At the PBEsol level, Ba2BiI [R-3m] shows a frequency of the lowest Γ-point optical mode (negative values denote imaginary frequencies) of 54.03 1/cm, a linear CTE α_avg (300 K) of 22.65 ppm/K, a Grüneisen γ(300 K) of 1.553, a constant-pressure heat capacity (Cp) at room temperature of 101.92 J/(mol K) and a standard entropy at 298.15 K of 219.48 J/(mol K).
According to PBEsol, MgGa2SnN4 [I-42m] has a frequency of the lowest Γ-point optical mode (negative values denote imaginary frequencies) of 169.5 1/cm, a linear CTE α_avg (300 K) of 4.076 ppm/K, a Grüneisen γ(300 K) of 0.797, a constant-pressure heat capacity (Cp) at room temperature of 145.76 J/(mol K) and a standard entropy at 298.15 K of 137.92 J/(mol K).
At the PET-OMAD-S (machine-learned potential) level, orthorhombic silicon(IV) oxide (SiO2) [C222₁] (at 2 GPa) shows a frequency of the lowest Γ-point optical mode (negative values denote imaginary frequencies) of 58.93 1/cm, a linear CTE α_avg (300 K) of 1.450 ppm/K, a Grüneisen γ(300 K) of 0.071, a constant-pressure heat capacity (Cp) at room temperature of 45.24 J/(mol K) and a standard entropy at 298.15 K of 46.26 J/(mol K). In experiments on SiO2 (alpha, P3121) at ambient pressure, the standard entropy is 41.84 J/(mol K) (298 K). In experiments on SiO2 (amorphous) at ambient pressure, the heat capacity is 44.4 J/(mol K). In experiments on SiO2 (amorphous, fused silica) at ambient pressure, the linear thermal expansion coefficient is 0.51 10⁻⁶/K (273 to 373 K). In experiments on SiO2 (quartz, P3121) at ambient pressure, the Grüneisen parameter is 0.667 (thermal Grüneisen parameter).
According to PET-OMAD-S (machine-learned potential), orthorhombic Mg₅SSe₄ [Immm] has a frequency of the lowest Γ-point optical mode (negative values denote imaginary frequencies) of 81.32 1/cm, a linear CTE α_avg (300 K) of 18.30 ppm/K, a Grüneisen γ(300 K) of 1.800, a constant-pressure heat capacity (Cp) at room temperature of 241.0 J/(mol K) and a standard entropy at 298.15 K of 326.4 J/(mol K).
According to r2SCAN, rhombohedral Sr₂BiI [R3̄m] has a frequency of the lowest Γ-point optical mode (negative values denote imaginary frequencies) of 46.44 1/cm, a linear CTE α_avg (300 K) of 24.23 ppm/K, a CTE perpendicular to c at room temperature of 20.06 ppm/K, a c-axis coefficient of thermal expansion (CTE) at room temperature of 32.56 ppm/K, a Grüneisen γ(300 K) of 1.635 and a constant-pressure heat capacity (Cp) at room temperature of 101.88 J/(mol K).
According to PET-OMAD-S (machine-learned potential), cubic NbIr₃ [Pm3̄m] has a frequency of the lowest Γ-point optical mode (negative values denote imaginary frequencies) of 136.0 1/cm, a linear CTE α_avg (300 K) of 6.030 ppm/K, a Grüneisen γ(300 K) of 2.039, a constant-pressure heat capacity (Cp) at room temperature of 96.24 J/(mol K) and a standard entropy at 298.15 K of 135.40 J/(mol K).
At the PBEsol level, NbMo3 [P4/mmm] shows a frequency of the lowest Γ-point optical mode (negative values denote imaginary frequencies) of 171.0 1/cm, a linear CTE α_avg (300 K) of 5.130 ppm/K, a CTE perpendicular to c at room temperature of 4.967 ppm/K, a c-axis coefficient of thermal expansion (CTE) at room temperature of 5.457 ppm/K, a Grüneisen γ(300 K) of 1.604 and a constant-pressure heat capacity (Cp) at room temperature of 94.60 J/(mol K).
According to PET-OMAD-S (machine-learned potential), tetragonal ZrRu₂Ge [P4/mmm] has a frequency of the lowest Γ-point optical mode (negative values denote imaginary frequencies) of 118.2 1/cm, a linear CTE α_avg (300 K) of 8.194 ppm/K, a CTE perpendicular to c at room temperature of 5.923 ppm/K, a c-axis coefficient of thermal expansion (CTE) at room temperature of 12.74 ppm/K, a Grüneisen γ(300 K) of 1.977 and a constant-pressure heat capacity (Cp) at room temperature of 94.88 J/(mol K).
According to PBEsol, cubic Bi₂Ir [Fm3̄m] has a frequency of the lowest Γ-point optical mode (negative values denote imaginary frequencies) of 116.1 1/cm, a linear CTE α_avg (300 K) of 10.88 ppm/K, a Grüneisen γ(300 K) of 2.184, a constant-pressure heat capacity (Cp) at room temperature of 76.20 J/(mol K) and a standard entropy at 298.15 K of 140.10 J/(mol K).
At the PET-OMAD-S (machine-learned potential) level, tetragonal CaNiBN [P4/nmm] shows a frequency of the lowest Γ-point optical mode (negative values denote imaginary frequencies) of 143.1 1/cm, a linear CTE α_avg (300 K) of 11.21 ppm/K, a Grüneisen γ(300 K) of 1.653, a constant-pressure heat capacity (Cp) at room temperature of 78.20 J/(mol K) and a standard entropy at 298.15 K of 74.28 J/(mol K).
According to PBEsol, Bi2Pd [I4/mmm] has a frequency of the lowest Γ-point optical mode (negative values denote imaginary frequencies) of 42.20 1/cm, a linear CTE α_avg (300 K) of 17.89 ppm/K, a CTE perpendicular to c at room temperature of 17.28 ppm/K, a c-axis coefficient of thermal expansion (CTE) at room temperature of 19.09 ppm/K, a Grüneisen γ(300 K) of 2.044 and a constant-pressure heat capacity (Cp) at room temperature of 77.31 J/(mol K).
According to PET-OMAD-S (machine-learned potential), orthorhombic HfGe₂TiO₈ [Cmm2] has a frequency of the lowest Γ-point optical mode (negative values denote imaginary frequencies) of 78.18 1/cm, a linear CTE α_avg (300 K) of 5.767 ppm/K, a Grüneisen γ(300 K) of 1.245, a constant-pressure heat capacity (Cp) at room temperature of 224.3 J/(mol K) and a standard entropy at 298.15 K of 209.0 J/(mol K).
At the PBEsol level, hexagonal InGaO₃ shows a frequency of the lowest Γ-point optical mode (negative values denote imaginary frequencies) of 82.21 1/cm, a linear CTE α_avg (300 K) of 5.813 ppm/K, a CTE perpendicular to c at room temperature of 7.475 ppm/K, a c-axis coefficient of thermal expansion (CTE) at room temperature of 2.490 ppm/K, a Grüneisen γ(300 K) of 1.161 and a constant-pressure heat capacity (Cp) at room temperature of 97.80 J/(mol K).
At the PBEsol level, orthorhombic ZrHfN₂ [Pmmn] shows a frequency of the lowest Γ-point optical mode (negative values denote imaginary frequencies) of 121.5 1/cm, a linear CTE α_avg (300 K) of 6.068 ppm/K, a Grüneisen γ(300 K) of 1.790, a constant-pressure heat capacity (Cp) at room temperature of 79.92 J/(mol K) and a standard entropy at 298.15 K of 81.80 J/(mol K).
At the r2SCAN level, tetragonal Cu₂CdSiS₄ [I4̄2m] shows a frequency of the lowest Γ-point optical mode (negative values denote imaginary frequencies) of 60.85 1/cm, a linear CTE α_avg (300 K) of 8.694 ppm/K, a Grüneisen γ(300 K) of 1.093, a constant-pressure heat capacity (Cp) at room temperature of 177.92 J/(mol K) and a standard entropy at 298.15 K of 241.68 J/(mol K).
At the r2SCAN level, tetragonal GaAl₄As₂Bi₃ [I4̄m2] shows a frequency of the lowest Γ-point optical mode (negative values denote imaginary frequencies) of 35.59 1/cm, a linear CTE α_avg (300 K) of 4.794 ppm/K, a Grüneisen γ(300 K) of 0.573, a constant-pressure heat capacity (Cp) at room temperature of 230.3 J/(mol K) and a standard entropy at 298.15 K of 355.7 J/(mol K).
At the PET-OMAD-S (machine-learned potential) level, cubic TiCoBi [F4̄3m] shows a frequency of the lowest Γ-point optical mode (negative values denote imaginary frequencies) of 207.8 1/cm, a linear CTE α_avg (300 K) of 8.872 ppm/K, a Grüneisen γ(300 K) of 1.574, a constant-pressure heat capacity (Cp) at room temperature of 70.62 J/(mol K) and a standard entropy at 298.15 K of 95.73 J/(mol K).
At the r2SCAN level, chalcopyrite beryllium silicon nitride (BeSiN2) shows a frequency of the lowest Γ-point optical mode (negative values denote imaginary frequencies) of 457.1 1/cm, a linear CTE α_avg (300 K) of 3.086 ppm/K, a Grüneisen γ(300 K) of 0.870, a constant-pressure heat capacity (Cp) at room temperature of 50.56 J/(mol K) and a standard entropy at 298.15 K of 28.156 J/(mol K).
At the r2SCAN level, orthorhombic TaW [Cmmm] shows a frequency of the lowest Γ-point optical mode (negative values denote imaginary frequencies) of 143.1 1/cm, a linear CTE α_avg (300 K) of 5.292 ppm/K, a Grüneisen γ(300 K) of 1.695, a constant-pressure heat capacity (Cp) at room temperature of 49.14 J/(mol K) and a standard entropy at 298.15 K of 70.40 J/(mol K).
At the PET-OMAD-S (machine-learned potential) level, ScYN2 [P2/m] shows a frequency of the lowest Γ-point optical mode (negative values denote imaginary frequencies) of 133.5 1/cm, a linear CTE α_avg (300 K) of 9.983 ppm/K, a Grüneisen γ(300 K) of 1.983, a constant-pressure heat capacity (Cp) at room temperature of 81.56 J/(mol K) and a standard entropy at 298.15 K of 76.48 J/(mol K).
According to r2SCAN, rhombohedral CdAlAsTe [R3m] has a frequency of the lowest Γ-point optical mode (negative values denote imaginary frequencies) of 44.74 1/cm, a linear CTE α_avg (300 K) of 5.829 ppm/K, a CTE perpendicular to c at room temperature of 6.015 ppm/K, a c-axis coefficient of thermal expansion (CTE) at room temperature of 5.457 ppm/K, a Grüneisen γ(300 K) of 0.690 and a constant-pressure heat capacity (Cp) at room temperature of 94.00 J/(mol K).
According to r2SCAN, tetragonal BeCd₃Te₄ [I4̄2m] has a frequency of the lowest Γ-point optical mode (negative values denote imaginary frequencies) of 41.82 1/cm, a linear CTE α_avg (300 K) of 7.100 ppm/K, a Grüneisen γ(300 K) of 0.768, a constant-pressure heat capacity (Cp) at room temperature of 189.76 J/(mol K) and a standard entropy at 298.15 K of 338.64 J/(mol K).
At the PBEsol level, hexagonal SnSi₃ [P6̄m2] shows a frequency of the lowest Γ-point optical mode (negative values denote imaginary frequencies) of 46.95 1/cm, a linear CTE α_avg (300 K) of 3.005 ppm/K, a Grüneisen γ(300 K) of 0.431, a constant-pressure heat capacity (Cp) at room temperature of 86.12 J/(mol K) and a standard entropy at 298.15 K of 103.48 J/(mol K).
According to PBEsol, tetragonal IrPt [P4/nmm] has a frequency of the lowest Γ-point optical mode (negative values denote imaginary frequencies) of 89.57 1/cm, a linear CTE α_avg (300 K) of 6.892 ppm/K, a Grüneisen γ(300 K) of 2.413, a constant-pressure heat capacity (Cp) at room temperature of 50.30 J/(mol K) and a standard entropy at 298.15 K of 75.16 J/(mol K).